r2SCAN+rVV10 with HSE06 band edges gives Fm-3m RbH(100) on Fm-3m SrS(100) a valence offset (film less substrate) of -0.726 eV and a conduction offset (film less substrate) of -0.241 eV.
r2SCAN+rVV10 with HSE06 band edges gives an orthorhombic MgTe₂O₅(001)/tetragonal SrO₂(001) stack a valence offset (film less substrate) of 0.91 eV and a conduction offset (film less substrate) of -0.52 eV.